Formula	Symmetry	Functional	Reflectance (450 nm) [%]	Reflectance (550 nm) [%]	Reflectance (633 nm) [%]	Reflectance (650 nm) [%]
BBaPt2	Ima2, No. 46	r²SCAN	40	43	52	52